double perovskite Ba2MgMoO6 was studied in r2SCAN meta-GGA, where its unit cell volume equals 531.2 Å³, its number of atoms in the cell equals 40 and its volume per atom equals 13.28 Å³.
Li2Mg5H12 (space group C2/m) was studied in r2SCAN meta-GGA, where its unit cell volume (Z = 2) equals 346.2 Å³.
Within GGA-PBEsol, orthorhombic BrCsGeI2 (space group Pmmm) is found to have a unit cell volume (Z = 1) of 186.9 Å³ and a volume per atom of 37.38 Å³.
Within r2SCAN meta-GGA, rhombohedral CuLaO6PtSr (space group R3) is found to have a unit cell volume (hexagonal axes, Z = 3) of 364.8 Å³ and a volume per atom of 12.16 Å³.